DFT results

With r2SCAN, we obtain for the Sn$_3$Zn$_3$Cu$_6$Se$_4$S$_8$(010) surface (#8) (terminated by Cu$_2$S$_2$ (out of Cu$_6$S$_6$), with Zn$_3$Sn$_3$Se$_4$S$_2$ beneath, from the bulk band edges) a surface ionization potential of 5.34 eV.
With r2SCAN, we obtain for V2WMo (P4/mmm) an optical absorption per unit volume of a small spherical particle in water between 400 and 700 nm of 11 μm²/μm³ and an optical absorption per unit volume of a small spherical particle in water between 700 and 1350 nm of 4.3 μm²/μm³.
Calculations on PdRh$_2$Sr$_6$ (#162) with r2SCAN yield a resistivity × MFP, worst axis of 42.9 ×10⁻¹⁶ Ω m².
With r2SCAN, we obtain for ZnPd$_5$Mg$_2$Si$_2$ (#127) a mean Bader effective charge Q$_B$ of Mg of 1.63 e, a mean Bader effective charge Q$_B$ of Pd of -0.92 e, a mean Bader effective charge Q$_B$ of Zn of 0.34 e and a mean Bader effective charge Q$_B$ of Si of 0.51 e.
Calculations on KSbBr$_6$ (#84) with r2SCAN+rVV10 yield an energy above the convex hull of 10 meV per atom, an atomisation energy per atom of 2.44 eV atom⁻¹, a crystal density of 3.84 g/cm^3 and a formation energy E$_f$ calculated with spin–orbit coupling (SOC) of -0.862 eV atom⁻¹.
With r2SCAN, we obtain for Ti2In2N (R-3m) a crystal density of 6.86 g/cm^3, an atomisation energy per atom of 4.72 eV atom⁻¹ and a DOS(E$_F$) of 0.556 per eV per atom.
Calculations on LaAg$_2$LiCl$_6$ (#146) with HSE06 yield a theoretical minimum direct energy gap of 4.35 eV and a theoretical E$_g$^SOC of 4.30 eV.
With r2SCAN+rVV10, we obtain for C$_{12}$H$_{18}$MoN$_4$O$_4$ (#9) an E$_f$ of -0.31 eV atom⁻¹.
Calculations on PuAg$_6$F$_{12}$ (#148) with r2SCAN yield a magnitude of m$_s$(Ag) with SOC of 0.21 μB, a magnitude of m$_s$(Pu) with SOC of 3.29 μB and a total m$_s$ (with SOC) of 1.90 μB per formula unit.
With r2SCAN with HSE06 band edges, we obtain for Si-site vanadium in pseudocubic Si$_3$P$_4$ (#215) (at the defect's most favorable μ limit) a formation energy E$_f$ of the defect with charge +1 for a Fermi level at the top of the valence band of 2.01 eV, a formation energy E$_f$ of the defect with charge 0 for a Fermi level at the top of the valence band of 1.75 eV and a formation energy E$_f$ of the defect with charge -1 for a Fermi level at the top of the valence band of 2.79 eV.
Calculations on IrS2 (Pnma) with r2SCAN yield a 1D u$_{rms}$(Ir) at 298 K of 0.051 Å and a 1D u$_{rms}$(S) at 298 K of 0.061 Å.
Calculations on NdEuCuS3 (Pnma) with r2SCAN (remark: 4f levels left out) yield an energy above the convex hull of 0.0 meV per atom, a crystal density of 5.93 g/cm^3 and a net magnetic moment excluding Nd 4f moments of 0.00 μB per formula unit.